Calculations on ZrNiAgAl (P-6m2) with SevenNet-0 (machine-learned potential) yield a Hill-averaged shear modulus GH of 29.91 GPa, a VRH-averaged elastic modulus E of 83.79 GPa, a single-crystal elastic constant C11 of 178.7 GPa, a single-crystal elastic constant C12 of 136.8 GPa, a single-crystal elastic constant C13 of 108.9 GPa and a single-crystal elastic constant C33 of 199.2 GPa.
With PET-OMAD-S (machine-learned potential), we obtain for molybdenum triboride (No. 166) a Hill-averaged shear modulus GH of 203.2 GPa, a VRH-averaged elastic modulus E of 482.7 GPa, a single-crystal elastic constant C11 of 553.4 GPa, a single-crystal elastic constant C12 of 95.02 GPa, a single-crystal elastic constant C13 of 157.7 GPa and a single-crystal elastic constant C33 of 403.0 GPa.
With SevenNet-0 (machine-learned potential), we obtain for Mo₂CrRuN₄ (No. 156) a Hill-averaged shear modulus GH of 86.71 GPa, a VRH-averaged elastic modulus E of 239.9 GPa, a single-crystal elastic constant C11 of 486.3 GPa, a single-crystal elastic constant C12 of 296.2 GPa, a single-crystal elastic constant C13 of 221.9 GPa and a single-crystal elastic constant C33 of 634.0 GPa.
With PET-MAD-S 1.6 (machine-learned potential), we obtain for Ca₃Sn₂GeF₁₈ (No. 155) a Hill-averaged shear modulus GH of 20.11 GPa, a VRH-averaged elastic modulus E of 51.32 GPa, a single-crystal elastic constant C11 of 50.21 GPa, a single-crystal elastic constant C12 of 22.52 GPa, a single-crystal elastic constant C13 of 33.82 GPa and a single-crystal elastic constant C33 of 81.28 GPa.